Computed values

Calculations on the beta-K2SO4-type Cs2ZnCl4 (1 0 0) surface (outermost layer Cl, subsurface Cs) with r2SCAN+rVV10 yield a filled surface states above valence top of 0.31 eV and a tensile surface stress averaged over directions of 0.2 N/m. Calculations on cubic ZnSe(110) on hexagonal MoS2(0001) with r2SCAN+rVV10 with HSE06 band edges yield a valence offset (film less substrate) of -0.48 eV and a conduction offset (film less substrate) of 0.42 eV.